First-principles data

DFT-r2SCAN run on Sc4PdPt3 (space group P4/mmm) finished: colour CIELAB (L*) = 76, colour CIELAB (a*) = -5, colour CIELAB (b*) = 40, colour CIELAB (C*) = 40
r2SCAN+rVV10 run on PdPtBi6 (space group C2/m) finished: calculated band gap = 0.00 eV
PET-OMat-S (machine-learned potential) run on Nb5Cr3 (space group P4/mmm) (remark: without LO-TO splitting) finished: highest zone-center phonon frequency = 276 cm-1
DFT-PBEsol run on Ba2Cd3Ge (space group R-3m) (remark: without LO-TO splitting) finished: highest zone-center phonon frequency = 145 cm-1
r2SCAN+rVV10 run on 3R-tungsten diselenide (space group R3m) finished: energy above hull = 0.0 meV/atom, cohesive energy = 5.21 eV/atom, density = 9.13 g/cm³, formation energy with spin-orbit coupling = -0.587 eV/atom; vs observed: WSe2 (P63/mmc): cohesive energy 5.13 eV per atom (heats of formation), density 9.2 g/cm³, formation enthalpy -185.3 kJ/mol, or -0.6402 eV/atom (298 K)
DFT-r2SCAN run on PtGaAl4 (space group I41/amd) finished: volume = 17.6 Å³/atom
DFT-r2SCAN run on TiW (space group Fd-3m) finished: states at Fermi level with spin-orbit coupling = 1.33 per eV per atom, cohesive energy with spin-orbit coupling = 6.13 eV/atom
r2SCAN+U run on MgCoSnO4 (space group Imma), 300 K finished: lattice thermal conductivity = 22 W/(m K), isotopically pure lattice thermal conductivity = 22 W/(m K), lattice thermal conductivity in 100 nm grains = 9.1 W/(m K), lattice thermal diffusivity = 8.1 mm²/s, isochoric heat capacity = 2.71 MJ/(m³ K), heat capacity weighted anharmonic linewidth percent of frequency = 1.1
DFT-r2SCAN run on PdAuIn2 (space group P4/mmm) finished: lowest optical phonon at the zone centre (negative if imaginary) = 51.89 cm⁻¹
DFT-r2SCAN run on BaTa6O16 (space group Amm2) (remark: signs depend on the cell's orientation) finished: second-harmonic coefficient (d32) = 1.87 pm/V, second-harmonic coefficient (d33) = -1.13 pm/V, second-harmonic coefficient (d31) = 1.08 pm/V
SevenNet-0 (machine-learned potential) run on Y2ScIrIn3Sn2 (space group Amm2) (remark: doubtful: it relaxed to a cell whose proportions differ from the given one's by over 8%; without LO-TO splitting) finished: highest zone-center phonon frequency = 173 cm-1
DFT-r2SCAN run on BaCuAu (space group P-6m2) finished: bulk modulus = 50 GPa
r2SCAN+U run on delafossite silver chromite (space group R-3m), 300 K finished: frequency below which heat is carried (50%) = 132 cm-1, frequency below which heat is carried (90%) = 301 cm-1
DFT-r2SCAN run on SrAgLiSi2 (space group I-4m2) finished: resistivity from phonons at 300 K (in the basal plane) = 18.95 μΩ cm, resistivity from phonons at 300 K (along c) = 13.03 μΩ cm, electron-phonon coupling constant λ = 0.324, electrons' mean free path at 300 K = 10.23 nm
HSE06 + spin-orbit coupling run on Ta2Mo2O11 (space group R-3m), conduction electrons finished: highest power factor over relaxation time (with a coefficient of at least 100 microvolt per K, 600 K) = 12 ×10¹⁰ W/(m K² s)
DFT (LDA) run on Cs3SbS3 (space group R3m) finished: hole mass (harmonic mean over directions) = 2.360 m_e